Compound, Symmetry, Case, Functional, Result
Pd6 Sc1 Si4, P-6m2, -, r²SCAN, average Bader volume per Sc atom 11.5 Å^3; average Bader volume per Pd atom 17.1 Å^3; average Bader volume per Si atom 12.5 Å^3
Ag3 Ge3 P6 Sn2, I-43m, C atom occupying a P lattice site (CP), HSE, acceptor ionization energy (0/-1) 0.02 eV; transition level ε(0/-1) measured down from the CBM 0.48 eV
Ba11Sb4Te5, Cc, "neutral Te vacancy, Te-rich", r2SCAN+rVV10, formation energy 4.40 eV
chalcopyrite silver indium telluride, -, -, r2SCAN+rVV10, centre of gravity of the occupied Te 5s states with respect to the top of the valence band -11.25 eV; number of electrons in occupied 5p states per Te atom 4.5; centre of gravity of the occupied Te 5p states with respect to the top of the valence band -2.65 eV
In1 Li1 Mo1 Os1, F-43m, -, WC, lowest zone-centre optic mode frequency (negative when imaginary) 155.6 cm^-1
Cl8 Na2 Sn3, C2/m, -, r2SCAN with spin–orbit coupling, hole-band spin splitting 0.00 meV; k-linear spin-splitting coefficient of the valence band 0.00 eV Å; energy separation of the spin-split conduction bands 0.00 meV; conduction-band spin-splitting coefficient α 0.00 eV Å
BeTeS (S fraction 0.077), F-43m, randomly mixed alloy, HSE, calculated SOC-corrected band gap 2.41 eV; calculated bowing parameter b of the energy gap 1.77 eV
Co1 La2 Ni1 Sn4, Amm2, -, r²SCAN, mean atoms-in-molecules (AIM) charge on La 1.48 e; mean atoms-in-molecules (AIM) charge on Co -0.47 e; mean atoms-in-molecules (AIM) charge on Ni -0.63 e; mean atoms-in-molecules (AIM) charge on Sn -0.47 e
AlSb/In0.25Ga0.75As0.4375Sb0.5625 heterojunction on InAs(001), -, -, HSE06 with spin–orbit coupling, barrier height for electrons going from AlSb to In0.25Ga0.75As0.4375Sb0.5625 -0.849 eV; barrier height for holes going from AlSb to In0.25Ga0.75As0.4375Sb0.5625 -0.268 eV; calculated Eg(AlSb) 1.419 eV; calculated Eg(In0.25Ga0.75As0.4375Sb0.5625) 0.303 eV
Ba1 Na1 O9 P3, P212121, 300 K, r²SCAN, phononic part of the thermal conductivity 0.97 W/(m·K); isotopically pure κph 0.98 W/(m·K); lattice thermal conductivity at a grain size of 100 nm 0.84 W/(m·K); thermal diffusivity due to phonons 0.50 mm²/s; volumetric heat capacity at constant volume 1.94 MJ/(m³ K)
Br1 F6 Np2, C2/m, -, r2SCAN shifted to the HSE06 gap, direct absorption edge (α = 10 μm⁻¹) 0.34 eV; α_dir(589 nm) 3.5 per μm; ideal solar cell efficiency for a 0.5 μm thick absorber with direct absorption only 1.9 %
Cs2US3, C2/m, -, r2SCAN+rVV10, hole effective mass along [100] 1.8 mₑ